1. In2AlGaS4 (I-42m): r2SCAN volume of the unit cell 366.2 Å³, number of atoms in the cell 16
2. Na3Cu3NAs (#47): PET-OMAD-S (machine-learned potential) volume of the unit cell (Z = 1) 205.7 Å³
3. Nb2S2IBr (#44): r²SCAN+rVV10 volume of the unit cell 572.6 Å³, number of formula units Z 4
4. Re3Tc (#194): r2SCAN volume of the unit cell (Z = 2) 116.6 Å³
5. AgCu2Sn2 (#187): r2SCAN volume of the unit cell 97.10 Å³, number of atoms in the cell 5, volume per atom 19.42 Å³
6. BaSe3 (Cmcm): PBEsol volume of the unit cell (Z = 4) 513.6 Å³
7. bismuth oxytelluride (#139): PET-MAD-S 1.6 (machine-learned potential) volume of the unit cell (10 atoms) 203.2 Å³, volume per atom 20.32 Å³
8. CaHfN2 (I41/amd): HSE12s volume of the unit cell 205.1 Å³, number of formula units Z 4
9. KCuZnTiSe3S (#40): r2SCAN volume of the unit cell 826.9 Å³, number of atoms in the cell 32
10. TaNi2Zn (#225): r2SCAN volume of the unit cell 205.3 Å³, number of atoms in the cell 16
11. lithium strontium vanadate (#4): r²SCAN+rVV10 volume of the unit cell 186.3 Å³, number of atoms in the cell 14, volume per atom 13.31 Å³
12. Ba3GeO (#62): r2SCAN volume of the unit cell 621.3 Å³, number of atoms in the cell 20
13. FePd3 (Pmmm): PET-OMat-S (machine-learned potential) volume of the unit cell 58.60 Å³, number of formula units Z 1
14. AgZn4 (C2/m): HSE06 volume of the unit cell 154.5 Å³, number of atoms in the cell 10, volume per atom 15.45 Å³
15. rock-salt VO (Fm-3m): vdW-DF3-opt2 volume of the unit cell (8 atoms) 74.32 Å³, volume per atom 9.290 Å³
16. YPt2B (#180): r2SCAN volume of the unit cell (Z = 3) 195.2 Å³